When amorphous W5IrB4 is calculated with r²SCAN (remark: a learned potential made the glass), the vibrational entropy at 300 K is 3.09 k_B per atom and the zero-point energy is 56.7 meV/atom. We ran r2SCAN+rVV10 on amorphous Ga28Sb12Se60 (remark: a learned potential made the glass) and found that its vibrational entropy at 300 K is 4.77 k_B per atom and its zero-point energy is 26.7 meV/atom. When amorphous Hf27.8Al6.8La3O46.8N15.6 is calculated with r2SCAN+rVV10 (remark: a learned potential made the glass), the vibrational entropy at 300 K is 2.41 k_B per atom and the zero-point energy is 70.0 meV/atom.